Computed values

Pt2LaNaO6 (space group Pmn21) | r²SCAN | magnetic moment: 0.00 μB per formula unit